{"formula": "Hf1 S3 Sn1", "sg": "Pnma, no. 62", "xc": "r²SCAN+rVV10", "κL along the highest-κ direction at room temperature (r2SCAN, BTE) [W/(m K)]": 4.55}
{"formula": "Dy1 Ir1 Si3", "sg": "I4mm, no. 107", "xc": "PBEsol", "magnetization M [μB/atom]": 0.92}
{"formula": "CrSO4·3H2O", "sg": "Cc, no. 9", "xc": "r²SCAN+U", "S NQCC (absolute value) [MHz]": 2.69, "highest-frequency S NQR line [MHz]": 1.35}
{"formula": "In3Ga2AsBi4", "sg": "R3m", "xc": "r2SCAN", "remark": "metallic, and in good metals electrons carry most of the heat; the lattice part leaves out scattering by electrons, so may be too high", "min. optical phonon freq. at Γ (imag. as negative) [cm⁻¹]": 20.22, "lattice thermal conductivity at room temperature, averaged over x, y and z [W/(m K)]": 3.566, "κL perpendicular to c at room temperature [W/(m K)]": 4.160, "directionally averaged lattice thermal conductivity at room temperature without isotope scattering [W/(m K)]": 3.575}
{"formula": "Cd1 Hg2 Mg1 Se4", "sg": "I-42m, no. 121", "xc": "r²SCAN+rVV10 and r²SCAN", "maximum thickness-shear electromechanical coupling coefficient k² [%]": 4.1, "maximum e31,f [C m⁻²]": 0.40, "maximum thin-film energy harvesting figure of merit [GPa]": 1.2}
{"formula": "La(CN2)F", "sg": "Cmcm", "xc": "r2SCAN", "percentage change in lattice constant a for a volume change of 1%": 0.21, "Δb/b (%) per 1% ΔV/V": 0.36, "axial strain εc (%) at a volume strain of 1%": 0.43}
{"formula": "HfO2", "case": "O migration by the vacancy mechanism, polar orthorhombic, charge +2", "xc": "RPA+ on r²SCAN's orbitals", "remark": "not checked against measurements", "migration barrier for a nearest-neighbor hop of 2.52 Å [eV]": 0.59}
{"formula": "Co1 Hf1 Ni1 Pt1", "sg": "Pmmm, no. 47", "xc": "r2SCAN", "magnetization [T]": 0.18, "spin polarisation at the Fermi level [%]": -86}
{"formula": "As1 Ga1", "case": "complex formed by Sn incorporated on the Ga sublattice and Zn incorporated on the Ga sublattice (Sn_{Ga}–Zn_{Ga})", "xc": "HSE06", "pair binding energy (positive means attraction) for p-type limit, EF = Ev [eV]": 0.29, "pair binding energy (positive means attraction) for EF = Ev + Eg/2 [eV]": 0.29, "pair binding energy (positive means attraction) for n-type limit, EF = Ec [eV]": 0.29, "pair binding energy (positive means attraction) for neutral pair from neutral constituents [eV]": 1.64}
{"formula": "Ba2PdS3", "sg": "Immm", "xc": "r²SCAN+rVV10", "avg. Bader charge (Ba) [e]": 1.46, "avg. Bader charge (Pd) [e]": 0.31, "avg. Bader charge (S) [e]": -1.08}
{"formula": "C1 Ge2 Y4", "sg": "Cmce, no. 64", "xc": "r2SCAN", "average Bader volume of Y [Å^3]": 16.9, "average Bader volume of Ge [Å^3]": 40.9, "average Bader volume of C [Å^3]": 18.0}
{"formula": "Ga2GeSe", "sg": "I-42d", "xc": "PBEsol", "average volume per atom [Å3/atom]": 23.6}